compound  symmetry  case  functional  electronic band gap from the PBE functional revised for solids (PBEsol) [eV]  experiment
Mo2BC  Cmcm  compare: mixture  PBEsol  0.00  band gap 0 eV (a metal, no gap)
cuprite (dicopper oxide)  -  compare: mixture  PBEsol  0.56  band gap 2.17 eV (0 K, direct)
YCo2Si2  I4/mmm  compare: elements  PBEsol  0.00  -
breithauptite (NiSb)  P63/mmc  compare: elements  PBEsol  0.00  -